{"compound": "TlMoO2(PO4)", "space_group": "Fddd", "method": "r2SCAN", "ρ_calc [g/cc]": 5.25, "energy above the convex hull of competing phases [meV per atom]": -15, "cohesive energy per atom [eV/atom]": 5.20}
{"compound": "Ni3GaTe2", "space_group": "P63/mmc", "method": "LDA", "ρ_calc [g/cc]": 8.14, "DOS(E_F) [per eV per atom]": 0.63}
{"compound": "antiperovskite Ca3GeN", "method": "PBE", "ρ_calc [g/cc]": 3.07, "energy above the convex hull of competing phases [meV per atom]": -17, "cohesive energy per atom [eV/atom]": 3.68, "DOS(E_F) [per eV per atom]": 0.87}
{"compound": "PrMg2", "space_group": "P4/nmm", "method": "r2SCAN", "ρ_calc [g/cc]": 3.85, "energy above the convex hull of competing phases [meV per atom]": 10, "DOS(E_F) [per eV per atom]": 0.53}
{"compound": "RaBa2Mn2O8", "space_group": "R-3m", "method": "PBEsol", "ρ_calc [g/cc]": 6.13}
{"compound": "HoReB2", "space_group": "Pnma", "method": "PBE", "ρ_calc [g/cc]": 12.30, "energy above the convex hull of competing phases [meV per atom]": -10, "DOS(E_F) [per eV per atom]": 0.14}
{"compound": "Cs34Sr7S24", "space_group": "P1", "method": "r2SCAN", "ρ_calc [g/cc]": 3.60, "energy above the convex hull of competing phases [meV per atom]": 32, "cohesive energy per atom [eV/atom]": 3.10}
{"compound": "Li2MgGa2", "space_group": "R-3m", "method": "r2SCAN", "ρ_calc [g/cc]": 3.69, "cohesive energy per atom [eV/atom]": 2.33, "DOS(E_F) [per eV per atom]": 0.192}
{"compound": "CuAlI4", "space_group": "I-4", "method": "r2SCAN+rVV10", "ρ_calc [g/cc]": 4.68, "energy above the convex hull of competing phases [meV per atom]": -24, "cohesive energy per atom [eV/atom]": 2.86}
{"compound": "NaMoSi2O6", "space_group": "C2/c", "method": "r2SCAN", "ρ_calc [g/cc]": 3.93, "cohesive energy per atom [eV/atom]": 5.88}
{"compound": "B1 LaSe", "system": "+1.5% isotropic strain within the (001) plane", "method": "PBEsol", "ρ_calc [g/cc]": 6.460, "mean nearest-neighbour distance [angstrom]": 3.001, "shortest Se–neighbor distance in the first coordination shell [angstrom]": 3.001, "distance from Se to its farthest first-shell neighbor [angstrom]": 3.055, "strain component in the direction normal to (001) [%]": -0.284}
{"compound": "CsHgCl3", "space_group": "I4/mcm", "method": "r2SCAN+rVV10", "ρ_calc [g/cc]": 4.85, "energy above the convex hull of competing phases [meV per atom]": -8, "cohesive energy per atom [eV/atom]": 2.59}
{"compound": "BiCoO3", "space_group": "R3", "method": "r2SCAN", "ρ_calc [g/cc]": 9.05, "energy above the convex hull of competing phases [meV per atom]": 92, "cohesive energy per atom [eV/atom]": 4.32}
{"compound": "CsK4Cl5", "space_group": "C2/m", "method": "r2SCAN+rVV10", "ρ_calc [g/cc]": 2.19, "energy above the convex hull of competing phases [meV per atom]": 72, "cohesive energy per atom [eV/atom]": 3.33}
{"compound": "Lu3CSb", "space_group": "Pm-3m", "method": "r2SCAN", "ρ_calc [g/cc]": 10.43, "energy above the convex hull of competing phases [meV per atom]": 63, "cohesive energy per atom [eV/atom]": 5.36, "DOS(E_F) [per eV per atom]": 0.50}
{"compound": "Na2C2", "space_group": "Immm", "method": "r2SCAN", "ρ_calc [g/cc]": 1.61, "energy above the convex hull of competing phases [meV per atom]": 125, "observed": "Na2C2 (I41/acd): density = 1.575 g/cm³ (288 K)"}
{"compound": "elpasolite Cs2KInF6", "space_group": "Fm-3m", "method": "r2SCAN", "ρ_calc [g/cc]": 4.46, "energy above the convex hull of competing phases [meV per atom]": -39, "cohesive energy per atom [eV/atom]": 4.01}
{"compound": "LiCuSc2S4", "space_group": "C2/m", "method": "r2SCAN", "ρ_calc [g/cc]": 3.47, "energy above the convex hull of competing phases [meV per atom]": 68, "cohesive energy per atom [eV/atom]": 4.86}
{"compound": "Pd5CdAs", "space_group": "P4/mmm", "method": "r2SCAN+rVV10", "ρ_calc [g/cc]": 10.72, "cohesive energy per atom [eV/atom]": 4.22, "DOS(E_F) [per eV per atom]": 0.302}
{"compound": "rocksalt ZrB", "space_group": "Fm-3m", "method": "r2SCAN", "ρ_calc [g/cc]": 5.72, "energy above the convex hull of competing phases [meV per atom]": 357, "cohesive energy per atom [eV/atom]": 6.37, "DOS(E_F) [per eV per atom]": 0.55, "observed": "density = 6.5 g/cm³ (NaCl type)"}
{"compound": "CsRhP", "space_group": "P4/nmm", "method": "vdW-DF3-opt2", "ρ_calc [g/cc]": 4.86, "energy above the convex hull of competing phases [meV per atom]": -8, "DOS(E_F) [per eV per atom]": 0.59}
{"compound": "TiCl2", "space_group": "Fm-3m", "method": "PBEsol", "ρ_calc [g/cc]": 3.441, "mean nearest-neighbour distance [angstrom]": 2.650, "a-axis length [angstrom]": 6.120, "mean Cl-site bond distance (CN = 4) [angstrom]": 2.650, "observed": "TiCl2 (P-3m1): density = 3.13 g/cm³ (298 K, printed as relative density)"}
{"compound": "GdMoC2", "space_group": "Pnma", "method": "LDA", "ρ_calc [g/cc]": 9.13, "DOS(E_F) [per eV per atom]": 0.36}
{"compound": "NdCoC2", "space_group": "Amm2", "method": "r2SCAN", "ρ_calc [g/cc]": 7.26, "energy above the convex hull of competing phases [meV per atom]": 19, "DOS(E_F) [per eV per atom]": 0.34}
{"compound": "MnCoAlB2", "space_group": "Cmcm", "method": "r2SCAN", "ρ_calc [g/cc]": 5.87, "cohesive energy per atom [eV/atom]": 5.12, "DOS(E_F) [per eV per atom]": 0.239}
{"compound": "CeFeGe3", "space_group": "I4mm", "method": "r2SCAN", "ρ_calc [g/cc]": 7.40, "energy above the convex hull of competing phases [meV per atom]": 18, "cohesive energy per atom [eV/atom]": 4.48, "DOS(E_F) [per eV per atom]": 0.50}
{"compound": "NbCoGe", "space_group": "P63mc", "system": "nonmagnetic calculation", "method": "r2SCAN", "ρ_calc [g/cc]": 8.56, "cohesive energy per atom [eV/atom]": 5.41, "DOS(E_F) [per eV per atom]": 0.15}
{"compound": "Al(N3)3", "space_group": "R-3", "method": "r2SCAN", "ρ_calc [g/cc]": 1.26, "energy above the convex hull of competing phases [meV per atom]": 569, "cohesive energy per atom [eV/atom]": 4.44}
{"compound": "MnFeO2(OH)2", "space_group": "Fdd2", "method": "r2SCAN", "ρ_calc [g/cc]": 4.44, "cohesive energy per atom [eV/atom]": 4.54}
{"compound": "Rb2PbSnPo4", "space_group": "I-42m", "method": "r2SCAN+rVV10", "ρ_calc [g/cc]": 6.97, "cohesive energy per atom [eV/atom]": 2.85}
{"compound": "L12 MnZn3", "space_group": "Pm-3m", "method": "r2SCAN", "ρ_calc [g/cc]": 7.54, "energy above the convex hull of competing phases [meV per atom]": -23, "cohesive energy per atom [eV/atom]": 2.01, "DOS(E_F) [per eV per atom]": 0.37}
{"compound": "TiMnAl", "space_group": "Amm2", "method": "r2SCAN", "ρ_calc [g/cc]": 4.73, "cohesive energy per atom [eV/atom]": 4.14, "DOS(E_F) [per eV per atom]": 0.69}